Calculated properties

monoclinic NaLi<sub>2</sub>PbF<sub>8</sub> in P2/m | DFT (r2SCAN) | volume magnetization μ<sub>0M</sub> 0.079 T
orthorhombic Cs<sub>2</sub>LiPuI<sub>5</sub> in Cmc2<sub>1</sub> | r2SCAN+U | volume magnetization μ<sub>0M</sub> 0.17 T
orthorhombic Y<sub>7</sub>IrS<sub>5</sub> in Cmc2<sub>1</sub> | DFT (r2SCAN) | volume magnetization μ<sub>0M</sub> 0.013 T | spin polarization P at the Fermi energy -2 %
KNa2GdI6 in C2 | r2SCAN+rVV10 | volume magnetization μ<sub>0M</sub> 0.19 T
Tl2PbNpF8 in I-4m2 | DFT (r2SCAN) | volume magnetization μ<sub>0M</sub> 0.16 T
orthorhombic HfNi<sub>6</sub>Al<sub>6</sub> in Immm | DFT (r2SCAN) | volume magnetization μ<sub>0M</sub> 0.053 T | spin polarization P at the Fermi energy 26 %
tetragonal CoNi<sub>2</sub>Ir in I-4m2 | DFT (r2SCAN) | volume magnetization μ<sub>0M</sub> 1.11 T | spin polarization P at the Fermi energy -47 %
tetragonal Ni<sub>8</sub>Al in I4/mmm | DFT (r2SCAN) | volume magnetization μ<sub>0M</sub> 0.49 T | spin polarization P at the Fermi energy -58 %
AgRu3O12 in R3c | DFT (r2SCAN) | volume magnetization μ<sub>0M</sub> 0.034 T
tetragonal Ba<sub>3</sub>IrO<sub>7</sub> in P4/mbm | DFT (r2SCAN) | volume magnetization μ<sub>0M</sub> 0.067 T | spin polarization P at the Fermi energy 100 %
triclinic CsIn<sub>2</sub>PuBr<sub>6</sub> in P1 | r2SCAN+U | volume magnetization μ<sub>0M</sub> 0.14 T
Cu2Fe3Sn(PO4)6 in P1 | r2SCAN+U | volume magnetization μ<sub>0M</sub> 0.12 T | spin polarization P at the Fermi energy -9 %
tetragonal CoZn<sub>4</sub> in I4/m | DFT (r2SCAN) | volume magnetization μ<sub>0M</sub> 0.18 T | spin polarization P at the Fermi energy 63 %
Tl3AgMn2Cl9 in P-3m1 | r2SCAN+U+rVV10 | volume magnetization μ<sub>0M</sub> 0.28 T | spin polarization P at the Fermi energy 100 %
triclinic FeNi<sub>3</sub>Pt in P-1 | DFT (r2SCAN) | volume magnetization μ<sub>0M</sub> 1.11 T | spin polarization P at the Fermi energy -66 %
Sc4ZrPd5 in P4/mmm | DFT (r2SCAN) | volume magnetization μ<sub>0M</sub> 0.043 T | spin polarization P at the Fermi energy 5 %